PbCuOSe (P4/nmm), wavelength: 555, thickness: 200 / PBEsol / CIE b* -6 / C* value in CIELAB colour space 9 / solar absorptivity of a planar surface 67 % / visible light transmission (VLT) at 200 nm film thickness 7 % / photon-energy span of the hyperbolic band 0.00 eV / 555 nm reflectivity contrast between light polarizations 4 points